## Al2TeO6 (space group P-31m)
derived from G0W0@r²SCAN results
computed E_g^QP (G₀W₀): 4.64 eV

## V2Mo2O11 (space group P-1)
G0W0@r²SCAN results
computed E_g^QP (G₀W₀): 2.73 eV

## SbO(PO4) (space group C2/c)
G0W0@r²SCAN results
computed E_g^QP (G₀W₀): 6.15 eV